Computed values

r2SCAN, harmonic, at constant volume gives Sc3GeSe2 in Immm an isochoric heat capacity at 298 K from r2SCAN harmonic lattice dynamics of 140.4 J/(mol K). r2SCAN, harmonic, at constant volume gives Ag2BaO2 in I41/amd, No. 141 an isochoric heat capacity at 298 K from r2SCAN harmonic lattice dynamics of 112.0 J/(mol K). r2SCAN+rVV10, harmonic, at constant volume predicts that SbTe4Th5 in P4/mmm, No. 123 has an isochoric heat capacity at 298 K from r2SCAN harmonic lattice dynamics of 244 J/(mol K). r2SCAN, harmonic, at constant volume gives PRhSc in P-62m, No. 189 an isochoric heat capacity at 298 K from r2SCAN harmonic lattice dynamics of 67.5 J/(mol K). r2SCAN, harmonic, at constant volume gives spinel GeN4Si2 an isochoric heat capacity at 298 K from r2SCAN harmonic lattice dynamics of 98.7 J/(mol K). r2SCAN, harmonic, at constant volume gives F3NaPb in R3c, No. 161 an isochoric heat capacity at 298 K from r2SCAN harmonic lattice dynamics of 114.5 J/(mol K). r2SCAN, harmonic, at constant volume predicts that Cs2RbH3 in P-3m1 (element: H) has an isochoric heat capacity at 298 K from r2SCAN harmonic lattice dynamics of 121.2 J/(mol K). r2SCAN, harmonic, at constant volume predicts that Be2C2Sc in P-3m1, No. 164 (at: M) has an isochoric heat capacity at 298 K from r2SCAN harmonic lattice dynamics of 80.5 J/(mol K). r2SCAN, harmonic, at constant volume predicts that Br9C2Sc5 in P-1, No. 2 has an isochoric heat capacity at 298 K from r2SCAN harmonic lattice dynamics of 358 J/(mol K). r2SCAN, harmonic, at constant volume gives CrB-type GeY an isochoric heat capacity at 298 K from r2SCAN harmonic lattice dynamics of 47.6 J/(mol K). r2SCAN, harmonic, at constant volume predicts that Ag2HgSe2 in P21/c, No. 14 has an isochoric heat capacity at 298 K from r2SCAN harmonic lattice dynamics of 121.5 J/(mol K). r2SCAN, harmonic, at constant volume gives Se2Te2Y3 in C2/m, No. 12 (element: Y) an isochoric heat capacity at 298 K from r2SCAN harmonic lattice dynamics of 168.7 J/(mol K).